MoBO3 in R-3c (temperature: 300) was studied in r2SCAN+U, where its Γ_4ph/Γ_total of heat-carrying phonons at 300 K (r2SCAN+U, BTE) equals 3.1 %, its MFP above which phonons contribute half of κL at 300 K from the Boltzmann transport equation with r²SCAN+U equals 94.6 nm and its Δκ_lat/κ_lat on full isotopic enrichment of every element (r2SCAN+U, 300 K) equals 8.1 %. TiMg2Cl6 in Pnnm (temperature: 300, grain: 20) was studied in r2SCAN+U+rVV10, where its Γ_4ph/Γ_total of heat-carrying phonons at 300 K (r2SCAN+U, BTE) equals 10.5 % and its MFP above which phonons contribute half of κL at 300 K from the Boltzmann transport equation with r²SCAN+U equals 12.0 nm.